DFT results

Sc3ZrCu2 (P4mm) was studied in r2SCAN, where its energy above the ground-state hull equals 79 meV/atom, its atomisation energy per atom equals 4.38 eV per atom, its DOS(E_F) equals 0.98 per eV per atom, its bare linear specific-heat coefficient γ_b equals 13.92 mJ/(mol K²) and its crystallographic density D_x equals 5.01 g/cc.
Within r2SCAN, Na3Mn3TaSe8 (R-3m) is found to have an energy above the ground-state hull of 22 meV/atom, an atomisation energy per atom of 3.74 eV per atom, a DOS(E_F) of 0.32 per eV per atom, a bare linear specific-heat coefficient γ_b of 11.2 mJ/(mol K²), a crystallographic density D_x of 5.03 g/cc and a spin-orbit-corrected formation energy per atom of -0.998 eV per atom.
Within r2SCAN, BaScSn (P4/nmm) is found to have an energy above the ground-state hull of 17 meV/atom, an atomisation energy per atom of 3.81 eV per atom, a DOS(E_F) of 0.21 per eV per atom, a bare linear specific-heat coefficient γ_b of 1.50 mJ/(mol K²), a crystallographic density D_x of 4.83 g/cc and a spin-orbit-corrected formation energy per atom of -0.705 eV per atom.
Within r2SCAN, RhAuIn4 (P4/mmm) is found to have an energy above the ground-state hull of 2 meV/atom, an atomisation energy per atom of 3.45 eV per atom, a DOS(E_F) of 0.42 per eV per atom, a bare linear specific-heat coefficient γ_b of 5.94 mJ/(mol K²), a crystallographic density D_x of 9.44 g/cc and a spin-orbit-corrected formation energy per atom of -0.385 eV per atom.
Sr3MgCu3 (Cmcm) was studied in r2SCAN, where its energy above the ground-state hull equals 66 meV/atom, its atomisation energy per atom equals 2.70 eV per atom, its DOS(E_F) equals 0.46 per eV per atom, its bare linear specific-heat coefficient γ_b equals 7.63 mJ/(mol K²) and its crystallographic density D_x equals 4.20 g/cc.
Within r2SCAN, CuNi5S8 (F-43m) is found to have an energy above the ground-state hull of 4 meV/atom, an atomisation energy per atom of 4.08 eV per atom, a DOS(E_F) of 0.48 per eV per atom, a bare linear specific-heat coefficient γ_b of 15.8 mJ/(mol K²) and a crystallographic density D_x of 4.77 g/cc.
Within r2SCAN, IrZn (C2/m) is found to have an energy above the ground-state hull of 0.0 meV/atom, an atomisation energy per atom of 4.54 eV per atom, a DOS(E_F) of 0.26 per eV per atom, a bare linear specific-heat coefficient γ_b of 1.20 mJ/(mol K²), a crystallographic density D_x of 15.41 g/cc and a spin-orbit-corrected formation energy per atom of -0.231 eV per atom.
Within r2SCAN, La2YCo (Pnma) is found to have an energy above the ground-state hull of 68 meV/atom, an atomisation energy per atom of 4.17 eV per atom, a DOS(E_F) of 0.95 per eV per atom, a bare linear specific-heat coefficient γ_b of 8.96 mJ/(mol K²) and a crystallographic density D_x of 6.11 g/cc.